First-principles data

BaZr3O4F6 [Fm-3m, cubic] / r2SCAN / vibrational entropy at 50 K: 14 J/(mol K) / vibrational entropy at 100 K: 63 J/(mol K) / vibrational entropy at 200 K: 182 J/(mol K) / vibrational entropy at 298 K: 284 J/(mol K) / vibrational entropy at 600 K: 501 J/(mol K) / vibrational entropy at 1000 K: 672 J/(mol K)
AgAuGa2O4 [P-6m2, hexagonal] / r2SCAN / vibrational entropy at 50 K: 16.8 J/(mol K) / vibrational entropy at 100 K: 52.8 J/(mol K) / vibrational entropy at 200 K: 121.6 J/(mol K) / vibrational entropy at 298 K: 179.2 J/(mol K) / vibrational entropy at 600 K: 301.6 J/(mol K) / vibrational entropy at 1000 K: 399.2 J/(mol K)